Calculated properties

Compound; Space group; Case; Method; Remark; Result
ordered Hf0.5Zr0.5O2; Pc, No. 7; Y_Zr–V_O complex, an ordered alloy; PBE0; -; "pairing energy (> 0 is attractive) for (Y_Zr-V_O)^•• formed from Y_Zr^× + V_O^•• 0.49 eV; pairing energy (> 0 is attractive) for (Y_Zr-V_O)^• formed from Y_Zr′ + V_O^•• 0.65 eV; pairing energy (> 0 is attractive) for (Y_Zr-V_O)^× formed from Y_Zr′ + V_O^• 0.51 eV; pairing energy (> 0 is attractive) for (Y_Zr-V_O)′ formed from Y_Zr′ + V_O^× -0.04 eV; pairing energy (> 0 is attractive) for (Y_Zr-V_O)′′′ formed from Y_Zr′ + V_O′′ -0.24 eV"
monoclinic O2Zr; -; Mg_Zr–Y_Zr complex; PBE0; "the host may rearrange around Mg_Zr–Y_Zr(+2); the host may rearrange around Mg_Zr(+1); the host may rearrange around Y_Zr(+1)"; pairing energy (> 0 is attractive) for (Mg_Zr-Y_Zr)^•• formed from Mg_Zr^• + Y_Zr^• 0.81 eV
4H-SiC; P63mc; vanadium (V, which isn't a vacancy) on Si's site next to interstitial F; DFT-HSE06; -; "pairing energy (> 0 is attractive) for p-type limit, EF = Ev 0.88 eV; pairing energy (> 0 is attractive) for EF = Ev + Eg/2 0.71 eV; pairing energy (> 0 is attractive) for n-type limit, EF = Ec 0.31 eV; pairing energy (> 0 is attractive) for neutral pair from neutral constituents 2.07 eV"
baddeleyite-type HfO2; -; Lu_Hf–Y_Hf complex; PBE0; "the host may rearrange around Lu_Hf–Y_Hf(+1); the host may rearrange around Y_Hf(+1)"; pairing energy (> 0 is attractive) for (Lu_Hf-Y_Hf)^• formed from Lu_Hf^× + Y_Hf^• 1.13 eV
B4 OZn; -; Mg_Zn–Zn_i complex; DFT-HSE06; Mg_Zn–Zn_i(+2) has rearranged away from the named sites; "pairing energy (> 0 is attractive) for p-type limit, EF = Ev 0.19 eV; pairing energy (> 0 is attractive) for EF = Ev + Eg/2 0.19 eV; pairing energy (> 0 is attractive) for n-type limit, EF = Ec 0.19 eV; pairing energy (> 0 is attractive) for neutral pair from neutral constituents 0.19 eV"